Task: estimate the r²SCAN result for Mn6Co5Ge (space group Cmmm).
Answer: first-neighbor distance r(Mn–Co) 2.45 Å and first-neighbor distance r(Mn–Ge) 2.55 Å

Task: estimate the r²SCAN result for InAg2PdMg4 (space group R-3m, rhombohedral).
Answer: first-neighbor distance r(Mg–Pd) 2.71 Å, first-neighbor distance r(Mg–Ag) 2.77 Å and first-neighbor distance r(Mg–In) 2.94 Å

Task: estimate the r²SCAN result for Ba2Zn4Ga (space group P21/m).
Answer: first-neighbor distance r(Zn–Ga) 2.52 Å, nearest-neighbour Zn–Zn distance 2.55 Å, first-neighbor distance r(Ba–Zn) 3.26 Å and first-neighbor distance r(Ba–Ga) 3.35 Å

Task: estimate the r2SCAN+U result for CuAg2P2O7 (space group C2/c, monoclinic).
Answer: first-neighbor distance r(P–O) 1.50 Å, first-neighbor distance r(Cu–O) 1.93 Å and first-neighbor distance r(Ag–O) 2.30 Å

Task: estimate the r²SCAN result for RuZn8 (space group I4/mmm).
Answer: first-neighbor distance r(Ru–Zn) 2.65 Å and nearest-neighbour Zn–Zn distance 2.65 Å

Task: estimate the r²SCAN result for Cr3InSe3 (space group P6_3/m, hexagonal).
Answer: first-neighbor distance r(Cr–Se) 2.54 Å and first-neighbor distance r(In–Se) 3.42 Å

Q: What does r²SCAN give for GdInF6 (space group Fm-3m)?
A: The first-neighbor distance r(In–F) is 2.07 Å and the first-neighbor distance r(Gd–F) is 2.22 Å.

Task: estimate the r²SCAN result for CuCoZrSi2 (space group I-4m2, tetragonal).
Answer: first-neighbor distance r(Co–Si) 2.29 Å, first-neighbor distance r(Cu–Si) 2.29 Å and first-neighbor distance r(Zr–Si) 2.87 Å

Task: estimate the r²SCAN result for CoLa2GeN (space group P2_1/m, monoclinic).
Answer: first-neighbor distance r(Co–N) 1.83 Å, first-neighbor distance r(Co–Ge) 2.38 Å and first-neighbor distance r(La–N) 2.42 Å

Q: What does r²SCAN give for Sn6SiO8 (space group F-43m, cubic)?
A: The first-neighbor distance r(Si–O) is 1.65 Å and the first-neighbor distance r(Sn–O) is 2.08 Å.

Q: What does r2SCAN+U give for Mo4WCu5Sr10O30 (space group C2/m, monoclinic)?
A: The first-neighbor distance r(Mo–O) is 1.91 Å, the first-neighbor distance r(W–O) is 1.92 Å, the first-neighbor distance r(Cu–O) is 1.97 Å and the first-neighbor distance r(Sr–O) is 2.62 Å.

Q: What does r²SCAN give for Al2Cu3Th (space group Cmmm, orthorhombic)?
A: The nearest-neighbour Cu–Cu distance is 2.53 Å, the first-neighbor distance r(Cu–Al) is 2.59 Å and the first-neighbor distance r(Th–Cu) is 3.02 Å.

Task: estimate the r²SCAN result for Rh2VNb (space group P4/mmm, tetragonal).
Answer: first-neighbor distance r(Nb–Rh) 2.73 Å and first-neighbor distance r(V–Rh) 2.73 Å

Q: What does r²SCAN give for Ag2NdSi2 (space group I4/mmm, tetragonal)?
A: The nearest-neighbour Si–Si distance is 2.32 Å, the first-neighbor distance r(Ag–Si) is 2.60 Å and the first-neighbor distance r(Nd–Si) is 3.21 Å.

Task: estimate the r²SCAN result for CeBaCs2O4 (space group P2/m, monoclinic).
Answer: first-neighbor distance r(Ce–O) 2.18 Å, first-neighbor distance r(Ba–O) 2.66 Å and first-neighbor distance r(Cs–O) 3.02 Å

Task: estimate the r²SCAN result for CrW (space group Imma, orthorhombic).
Answer: first-neighbor distance r(W–Cr) 2.62 Å